When Ni₅CoFe₂ (P2/m) is calculated with PET-OMat-S (machine-learned potential), the volume is 11 Å³/atom.

We ran r²SCAN on Fe₄Mn₂Cr (P1) and found that its net magnetic moment is 1.9 μB/atom.